Simulation summary

Calculations on hexagonal Co$_{12}$Sr$_{2}$P$_{7}$ (P$\bar{6}$, No. 174) with DFT (r2SCAN) yield a formation energy of -0.53 eV/atom.
With r²SCAN+D3(BJ), we obtain for rhombohedral AlGa$_{2}$BAs$_{4}$ (R3m, No. 160) (remark: doubtful: it includes the strain energy of another functional's geometry) a formation energy of -0.24 eV/atom.
With DFT (r2SCAN), we obtain for cubic RuLaF$_{6}$ (Fm$\bar{3}$m, No. 225) a formation energy of -3.06 eV/atom.
With hybrid DFT (HSE06), we obtain for triclinic Ta$_{4}$InBi$_{3}$O$_{16}$ (P1, No. 1) a formation energy of -2.27 eV/atom.
With DFT (LDA), we obtain for 3R-TaS$_{2}$ (R3m, No. 160) a formation energy of -1.40 eV/atom. Measurements on TaS2 (phase not stated) find a formation enthalpy of -84.6 kcal/mol, or -1.22 eV/atom (298 K).
With DFT (r2SCAN), we obtain for rhombohedral Hg$_{2}$LiIO$_{6}$ (R$\bar{3}$, No. 148) a formation energy of -0.67 eV/atom.
Calculations on orthorhombic In$_{2}$ZnHf$_{4}$ (Cmmm, No. 65) with DFT (r2SCAN) yield a formation energy of -0.17 eV/atom.
With DFT (r2SCAN), we obtain for orthorhombic ordered Zr$_{0.25}$Ti$_{0.75}$O$_{2}$ (Pca2$_{1}$, No. 29) a formation energy of -3.42 eV/atom.